Simulation summary

ZrVC₂ (space group P6̄m2) | r²SCAN | lowest zone-center optical phonon frequency (negative if imaginary): 269.9 1/cm | ρph(300 K) in the ab plane: 62.09 μΩ-cm | c-axis electron-phonon resistivity at 300 K: 18.31 μΩ-cm | λ: 0.373 | electronic mean free path ℓ at 300 K: 5.315 nm
alpha-germanium | GGA-PBEsol (remark: without LO-TO splitting) | highest optical phonon frequency at Γ: 286 1/cm; vs experiment: highest zone-centre phonon 300.7 cm⁻¹ (diamond, single crystal, 298 K, Raman scattering)
BaRuBH (space group P4/nmm) | r²SCAN | volume per atom: 18 Å³/atom
HfTi₂CN₂ (space group P3m1) | PET-OMat-S (machine-learned potential) | lowest zone-center optical phonon frequency (negative if imaginary): 131.8 1/cm
LuOF (lutetium oxyfluoride) (space group R3̄m) | GGA-PBEsol | bulk elastic modulus: 155 GPa
Tl₆LuLi (space group Fm3̄m) | r²SCAN | net magnetic moment μ: 0.0 μB/atom
Ac3Au2Si2 (space group Immm), compare: mixture | LDA | DFT-LDA atomic volume: 26.27 Å³/atom | formation energy in the local density approximation: -0.731 eV per atom
MnCoO₂ (space group P2₁/c) | r2SCAN+U | maximum on-site magnetic moment: 3.98 μ_B | spontaneous magnetization: 0.00 T | energy of the lowest non-ferromagnetic order relative to the ferromagnetic state: -101 meV per magnetic atom